DFT results

C, S migration by the interstitial mechanism, diamond-cubic, charge 0
functional: r2SCAN
ΔEm for three-dimensional migration: 3.99 eV

wurtzite ZnSe (space group P63mc), Zn migration by the interstitial mechanism, charge: 2, path: the easiest
functional: HSE06 on a learned potential's paths
barrier height for migration: 0.19 eV